Computed values

Formula & Theory & Remark & Φ_m,eff [eV] \\
\hline
BaPt on an a-HfSiO4 substrate & DFT (r2SCAN) & a learned potential made the glass; this method failed a lab check: effective work function on HfO₂ & 3.79 \\